Simulation summary

r²SCAN predicts that RbPrBeF₆ (#11) has an atomic volume of 14.9 Å^3/atom.
r2SCAN+U+rVV10 predicts that Tl2FeCl3F (Immm) has an effective hole mass parallel to b of 0.93 m₀ and a hole effective mass along a of 1.3 m₀.
r²SCAN predicts that Ni₂Pd₅ (#15) has a spontaneous magnetization of 0.42 T and a DOS spin polarization at EF of -64 %.
SCAN0 predicts that Hg₄SSeTe₂ (#111) (remark: doubtful: the run may have ended in a false, metastable or unconverged electronic or spin state) has a theoretical lowest direct bandgap of 0.461 eV.
r2SCAN+rVV10 gives AgAsSe (#62) a L* of 66, a redness (a*) of -2, a b* of -2 and a chroma in the CIE L*a*b* colour space of 3.
GGA-PBEsol predicts that Mn4Rh4CuIr3Si4 (P-43m) has an E_f of -0.42 eV atom⁻¹.
r²SCAN predicts that La2PdAu3Sn2 (P3m1) has an unscreened free-carrier plasma energy ħω_p of 3.95 eV, a minimum unscreened ħω_p over polarizations of 2.31 eV, a lowest volume plasmon energy Ep of 11.51 eV, a solar energy absorption of an opaque layer of 43 %, a light transmittance τv of a 10 nm layer of 34 % and a hyperbolic window width of 0.00 eV.
r²SCAN predicts that ordered Sn₀.₃₇₅Ge₀.₆₂₅ (#8) has an atomic volume of 27.3 Å^3/atom.